[r2SCAN+rVV10] KAuNpTe3 (space group Cmcm): cohesive energy E_c = 3.84 eV/atom, density = 7.44 g cm⁻³, formation energy E_f calculated with spin–orbit coupling (SOC) = -0.963 eV/atom
[r2SCAN+rVV10] C7H6N4O4 (space group P-1): Bader volume averaged over C sites = 9.5 Å3, Bader volume averaged over H sites = 4.4 Å3, Bader volume averaged over O sites = 15.1 Å3, Bader volume averaged over N sites = 10.6 Å3
[DFT-r2SCAN] Rh6Zn5P (space group Immm): ΔE_f = -0.6 eV/atom
[DFT-HSE06] GaP(110)/CuAlS2(110) stack, lattice match 3 (remark: this method missed its lab check): VBO (film relative to the substrate) = 0.52 eV, CBO (film relative to the substrate) = -0.39 eV
[DFT-r2SCAN] Ba2PtGa (space group P21/m): Ga 4p orbital occupancy per atom = 2.9, occupied Ga 4p band center relative to the Fermi level = -1.79 eV
[r2SCAN+rVV10] RbYGeSe3 (space group P21/m): shortest Ge–Se distance = 2.45 angstrom, shortest Y–Se distance = 2.82 angstrom, shortest Rb–Se distance = 3.42 angstrom
[DFT-r2SCAN] CuPd4SrSb2 (space group R-3m): imaginary part of the interband dielectric function at 0.5 eV = 49, imaginary part of the interband dielectric function at 0.75 eV = 34, imaginary part of the interband dielectric function at 1 eV = 18, imaginary part of the interband dielectric function at 1.25 eV = 14, imaginary part of the interband dielectric function at 1.5 eV = 12, imaginary part of the interband dielectric function at 2 eV = 16
[r2SCAN shifted to the HSE06 gap] CaGa2O4 (calcium gallate) (space group Pbcm): refractive index along the a axis at 589 nm = 1.85, n (E ∥ b, λ = 589 nm) = 1.90, refractive index along the c axis at 589 nm = 1.92; vs experiment: CaGa2O4 (phase not stated): refractive index = 1.778 (at 589 nm, greatest principal value), refractive index = 1.751 (at 589 nm, least principal value)
[DFT-r2SCAN] SnGa2Zn (space group Cmcm): Fermi-level density of states = 0.31 per eV per atom
[r2SCAN+rVV10] Ca3LaNi2 (space group C2/m): shear modulus of elasticity = 13.4 GPa, Young's modulus = 34.7 GPa, transverse contraction ratio = 0.29, density = 3.65 g cm⁻³, B = 27.7 GPa, universal anisotropy = 0.84
[DFT-r2SCAN] B2 OsTi (space group Pm-3m): reflectance at 450 nm = 60 %, reflectance at 550 nm = 63 %, reflectance at 633 nm = 57 %, reflectance at 650 nm = 56 %
[DFT-r2SCAN] K2GeI6O18 (space group R-3): largest phonon frequency in the Brillouin zone = 833 cm^-1, frequency of the uppermost LO branch as q → 0 = 833 cm^-1, average phonon wavenumber = 338 cm^-1, Debye temperature Θ_D based on the mean phonon frequency ⟨ω⟩ = 649 K, width of the largest phonon bandgap = 110 cm^-1, energy of zero-point lattice vibrations = 62.9 meV/atom
[DFT-r2SCAN] CsPmSe2O8 (space group P-3) (remark: 4f levels left out): energy above the convex hull = 0.0 meV/atom, density = 3.91 g cm⁻³
[r2SCAN+rVV10] BaLu2Te4 (space group Pnma): root-mean-square displacement of Ba along one axis at 298 K = 0.107 angstrom, root-mean-square displacement of Lu along one axis at 298 K = 0.099 angstrom, root-mean-square displacement of Te along one axis at 298 K = 0.099 angstrom
[CHGNet 0.3.0 (machine-learned potential)] Sc3NiCu2 (space group Cmmm), at 6 GPa: minimum optical phonon frequency ω_min at the Γ point (imaginary modes negative) = 37.97 cm^-1
[SevenNet-0 (machine-learned potential)] Ba3In2As3P (space group Cm): B_0 = 24 GPa